- CuNiP (space group F-43m, no. 216): SOGGA volume of the unit cell 146.7 Å³, number of atoms in the cell 12
- LaAg2Ga2 (space group I4/mmm, no. 139): PET-MAD-S 1.6 (machine-learned potential) volume of the unit cell (10 atoms) 207.2 Å³
- Ga4Bi3As (space group R3m, no. 160): PBEsol cell volume (hexagonal axes) 705.4 Å³, number of formula units Z 3
- Ta2HfSi6 (space group C222, no. 21): PBEsol conventional cell volume 265.5 Å³, number of atoms in the cell 18